orthorhombic Pb₃ZrTi₂O₉ [No. 25] | r2SCAN meta-GGA | elastic stiffness constant C11: 220 GPa | elastic stiffness constant C12: 89.6 GPa | elastic stiffness constant C13: 78.6 GPa | elastic stiffness constant C22: 234 GPa | elastic stiffness constant C23: 77.2 GPa | elastic stiffness constant C33: 69.9 GPa
orthorhombic Sr₂AgIn₂ [No. 38] | r2SCAN meta-GGA | strontium 4d density of states at the Fermi energy per eV per strontium atom: 0.37 | silver 4d density of states at the Fermi energy per eV per silver atom: 0.038 | indium 5s density of states at the Fermi energy per eV per indium atom: 0.031 | indium 5p density of states at the Fermi energy per eV per indium atom: 0.62
monoclinic SrBiBS₄ [No. 12] | r²SCAN with spin–orbit coupling | S_undoped(900 K) with DOS scattering: 217 uV/K
hexagonal GaSe [No. 187], point defect P_Se, site 2i at 2/3 1/3 0.15 | r²SCAN+rVV10 with HSE06 band edges | (−/0) thermodynamic transition level above the valence band edge: 0.06 eV | (−/0) thermodynamic transition level below the conduction band edge: 1.78 eV
rhombohedral CdInGaSiO₆ [No. 146] | WC | electron effective mass m*: 0.22 m_e
tetragonal RbYS₄ [No. 125], at 600 K | r2SCAN meta-GGA | median group velocity of heat-carrying phonons along the direction of lowest thermal conductivity: 1.9 km/s | median phonon lifetime (heat-carrying modes, minimum-κ direction): 5.6 ps
monoclinic Sr₂CAs₂ClBr [No. 8], -1.5% uniaxial strain along [010], other dimensions held | DFT (PBEsol) | lowest Γ-point phonon frequency excluding acoustic modes (imaginary reported as negative): 33.46 cm^-1
hexagonal Mg₂PdAl [No. 194] | r2SCAN meta-GGA | ε_2 at 0.5 eV excluding the intraband (Drude) term: 31 | ε_2 at 0.75 eV excluding the intraband (Drude) term: 25 | ε_2 at 1 eV excluding the intraband (Drude) term: 12 | ε_2 at 1.25 eV excluding the intraband (Drude) term: 9.9 | ε_2 at 1.5 eV excluding the intraband (Drude) term: 13 | ε_2 at 2 eV excluding the intraband (Drude) term: 22